## PbMg2O4 (Imma)
DFT-r2SCAN results
unit cell volume (28 atoms): 344.7 Å³

## LaAuSe2 (Pnnm)
DFT-PBEsol results
unit cell volume (Z = 2): 218.0 Å³

## B2 MnRh
DFT-r2SCAN results
unit cell volume: 28.00 Å³
number of formula units Z: 1
volume per atom: 14.00 Å³

## triclinic LaVS4 (P-1)
r2SCAN+rVV10 results
unit cell volume (Z = 4): 485.5 Å³
volume per atom: 20.23 Å³

## hexagonal SnC (P63/mmc)
DFT (LDA) results
unit cell volume: 79.06 Å³
number of atoms in the cell: 4

## LiC6 (P6/mmm)
PET-OMAD-S (machine-learned potential) results
unit cell volume: 59.10 Å³
number of atoms in the cell: 7
volume per atom: 8.443 Å³

## cubic AgPd2Zn (Fm-3m)
DFT (LDA) results
unit cell volume: 228.1 Å³
number of atoms in the cell: 16

## cubic KCdI3 (Pm-3m)
DFT-PBEsol results
unit cell volume: 201.8 Å³
number of atoms in the cell: 5

## rhombohedral SrLa2SnO6 (R3)
DFT-HSE06 results
unit cell volume (hexagonal axes, Z = 3): 472.0 Å³
volume per atom: 15.73 Å³

## C16H10CdN4O4S2 (P-1)
r2SCAN+rVV10 results
unit cell volume (Z = 2): 808.8 Å³

## vacancy-ordered double perovskite Cs2WCl6
DFT-PBE results
unit cell volume (Z = 4): 1174 Å³
volume per atom: 32.62 Å³

## anti-La2O3-type Mg3N2
DFT-r2SCAN results
unit cell volume: 57.15 Å³
number of formula units Z: 1